Simulation summary

hexagonal Cr5N6 (space group P6_3/mcm) by DFT (r2SCAN) => net magnetic moment 0.00 μB/atom
orthorhombic FeSO4·2H2O (space group Pccn) by r2SCAN+U => energy above hull 21 meV/atom, density 2.80 g/cm³
orthorhombic K2AuBr2Cl2 (space group Fmmm) by r2SCAN+rVV10 => net magnetic moment 0.00 μB/atom
Sr2CrNbO6 (space group Fm-3m), (110) surface, ending in half a plane of O over Sr2CrNbO2 by r2SCAN+U => computed gap at face 1.60 eV
chalcopyrite MgGeAs2 by HSE06+SOC => undoped Seebeck coefficient with scattering by density of states (900 K) -793 μV/K
monoclinic MgV3O8 (space group P2_1/c) by r2SCAN+U => bulk over shear modulus 2.26, longitudinal sound speed 6.96 km/s, transverse sound speed 3.67 km/s, mean sound speed 4.10 km/s, Debye temperature 528 K, minimum lattice thermal conductivity 1.5 W/(m K)
orthorhombic Ta6W5Ru (space group Immm) by DFT (r2SCAN) => states at Fermi level with spin-orbit coupling 0.44 per eV per atom, cohesive energy with spin-orbit coupling 7.62 eV/atom
monoclinic Th(NO3)2(OH)2·2H2O (space group C2/c) by r2SCAN+rVV10 => hole mass (at 21° from the normal to the ab plane) 18 m_e, hole mass (along [10−1]) 26 m_e, hole mass (along b) 32 m_e
Ni0.75Mg0.25TiO3 (space group R-3), random solid solution by hybrid DFT (HSE06) => computed band gap 4.34 eV
CsBeVO4 (space group Pnma) by r2SCAN shifted to the HSE06 gap => onset of direct absorption at 1 per μm 4.87 eV, computed onset above band gap 0.03 eV, onset of direct absorption at 10 per μm 5.10 eV, direct absorption at 589 nm 0.00 per μm, efficiency of an ideal solar cell 0.5 μm thick by direct absorption 0.0 %
Sr3Ca2Al5Sn (space group P-6m2) by DFT (r2SCAN) => absorption of a small sphere in water (400 to 700 nm) 16 μm²/μm³, absorption of a small sphere in water (700 to 1350 nm) 4.9 μm²/μm³
orthorhombic GeSi4C5 (space group Cmc2_1) by hybrid DFT (HSE06) => computed least direct gap 3.37 eV, computed band gap with spin-orbit coupling 3.21 eV
LaFI2, nanosheet, 2L, θ = 180°, I atop F by r2SCAN+D3(BJ) => ionization energy 6.77 eV
tetragonal MgZnSi2Sb4 (space group I-4) by r2SCAN's bands fitted to HSE06's (with spin-orbit coupling) => band gap of the bands used, in HSE06 with spin-orbit coupling 1.01 eV
monoclinic Y2O2(CO3) (space group C2/c) by r2SCAN shifted to the HSE06 gap => refractive index at long wavelengths 1.83, electronic permittivity 3.35, refractive index at 589 nm 1.85, birefringence at long wavelengths 0.038, birefringence at 589 nm 0.039, Abbe number 54
hexagonal Cu3P (space group P6_3/mmc) by DFT (PBEsol) => lowest optical phonon at the zone centre (negative if imaginary) -37.40 cm⁻¹
Sr2Sn3O8 (space group C2/m) by DFT (r2SCAN) => highest phonon frequency 643 cm-1, highest longitudinal phonon frequency at gamma 643 cm-1, mean phonon frequency 336 cm-1, Debye temperature of the mean phonon frequency 644 K, widest phonon gap 0 cm-1, zero point energy 62.5 meV/atom
monoclinic LiLa2AuO2TeS (space group Pm), superlattice, 2/2 stacking by MACE-MPA-0+D3(BJ) (machine-learned potential) => formation energy -2.27 eV/atom
α-Ga2O3(0001) contacted by PtAl2 by DFT (r2SCAN) => interface energy -2.53 J/m²
orthorhombic Ga3As2Sb (space group Cmc2_1) by r2SCAN+rVV10 => volume 24.4 Å³/atom
ZnSnF6 (space group R-3), holes by r2SCAN+SOC => highest power factor over relaxation time (300 K) 32 ×10¹⁰ W/(m K² s), highest power factor over relaxation time (600 K) 37 ×10¹⁰ W/(m K² s), highest power factor over relaxation time (900 K) 33 ×10¹⁰ W/(m K² s)
rhombohedral Ti3CrTe8 (space group R-3m), neutral Te vacancy (V_Te) (next to 1 Cr and 2 Ti), 24-atom supercell by rVV10 => mean outward shift of the defect site's first shell of neighbours 0.247 Å, largest shift of a host atom 0.285 Å
CaYZnIn (space group P4mm) by DFT (r2SCAN) => volume 25.4 Å³/atom
monoclinic C9H15NO7 (space group P2_1) by r2SCAN+rVV10 shifted to the HSE06 gap => onset of direct absorption at 1 per μm 4.74 eV, computed onset above band gap 0.02 eV, onset of direct absorption at 10 per μm 5.04 eV, direct absorption at 589 nm 0.00 per μm, efficiency of an ideal solar cell 0.5 μm thick by direct absorption 0.0 %
rhombohedral PbBi2Se2S2 (space group R-3m) by r2SCAN+rVV10 shifted to the HSE06 gap => refractive index at 589 nm (across c) 5.11, refractive index at 589 nm (along c) 4.30
CaZrSe3 (space group P63/mmc) by r2SCAN+rVV10 => mean Bader charge (Ca) 1.64 e, mean Bader charge (Zr) 1.95 e, mean Bader charge (Se) -1.20 e
film of SrGa4(112) on PtGe2(101) by r2SCAN+rVV10 => work of separation 1.99 J/m², shortest distance across 2.49 Å
monoclinic K2Li2PdO4 (space group C2/m) by DFT (r2SCAN) => field gradient Vzz (K) -3.14 ×10²¹ V/m², field gradient's asymmetry (K) 0.08, quadrupole coupling size (K) 4.58 MHz, highest NQR line (K) 2.29 MHz, field gradient Vzz (Li) -0.21 ×10²¹ V/m², field gradient's asymmetry (Li) 0.10
C2H8B2F6LiNO (space group Cmcm) by hybrid DFT (HSE06) => electronic permittivity 1.94, refractive index 1.39, birefringence 0.008, reflectance below the gap 0.027, electronic polarisability 10.7 Å³ per formula unit
monoclinic AlIn3P2Sb2 (space group Cm) by OFR2 => computed band gap 0.39 eV
hexagonal K6PbSe4 (space group P6_3mc), (10-10) facet by DFT (r2SCAN) => surface ionization energy 2.97 eV
scheelite-type LuVO4 (space group I41/a), temperature: 300, grain: 20 by DFT (PBEsol) => lattice thermal conductivity in its best direction at 300 K by the Boltzmann equation in PBEsol 5.88 W/(m K), mean lattice thermal conductivity with one isotope of each element at 300 K by the Boltzmann equation in PBEsol 5.57 W/(m K), share of the heat-carrying phonons' scattering that is by four-phonon collisions at 300 K by the Boltzmann equation in PBEsol 3.3 %, free path beyond which half of the heat is carried at 300 K by the Boltzmann equation in PBEsol 30.2 nm, lattice thermal conductivity along a at 300 K by the Boltzmann equation in PBEsol 5.88 W/(m K), lattice thermal conductivity along b at 300 K by the Boltzmann equation in PBEsol 5.88 W/(m K); vs experiment: LuVO4 (I41/amd): thermal conductivity = 8 W/(m K) (single crystal, along c, undoped, approximate literature average)